Computed values

crystal & symmetry & functional & stiffness matrix element C$_{11}$ [GPa] & stiffness matrix element C$_{12}$ [GPa] & stiffness matrix element C$_{13}$ [GPa] & stiffness matrix element C$_{33}$ [GPa] & stiffness matrix element C$_{44}$ [GPa] & stiffness matrix element C$_{66}$ [GPa] \\
\hline
tetragonal ErRh₂Si₂ & I4/mmm, tetragonal & r2SCAN & 278 & 139 & 104 & 289 & 95.0 & 135 \\